DFT results

Q: What does r²SCAN+rVV10 give for TaB$_2$(10$\bar{1}$2) on a ZnTe(100) substrate, coincidence cell 2?
A: The shortest interatomic distance across the interface is 2.42 Å and the interfacial dipole energy is 0.266 eV.

Q: What does r²SCAN+rVV10 give for β-W(100) on a MgF$_2$(110) substrate?
A: The shortest interatomic distance across the interface is 2.21 Å and the interfacial dipole energy is 0.21 eV.

Q: What does r²SCAN+rVV10 give for Sc$_3$InN(100) on a Ba$_2$ZnBi$_2$(010) substrate?
A: The shortest interatomic distance across the interface is 2.99 Å and the interfacial dipole energy is 0.76 eV.

Task: estimate the r²SCAN+rVV10 result for Si(111) on a RbCl(100) substrate.
Answer: shortest interatomic distance across the interface 2.22 Å

Q: What does r²SCAN+rVV10 give for Cd(10$\bar{1}$0) on a cubic CsPbBr$_3$(110) substrate?
A: The shortest interatomic distance across the interface is 3.10 Å.

Q: What does r²SCAN+rVV10 give for TaSe$_3$(10$\bar{1}$) on an As$_2$Te$_3$(100) substrate?
A: The shortest interatomic distance across the interface is 3.45 Å and the interfacial dipole energy is 0.274 eV.

Q: What does r²SCAN+rVV10 give for TiB(210) on a hexagonal CdSe(10$\bar{1}$0) substrate?
A: The shortest interatomic distance across the interface is 2.08 Å and the interfacial dipole energy is -0.07 eV.

Q: What does r²SCAN+rVV10 give for PrMg(100) on a PbI$_2$(0001) [4H polytype] substrate?
A: The shortest interatomic distance across the interface is 3.29 Å and the interfacial dipole energy is -1.85 eV.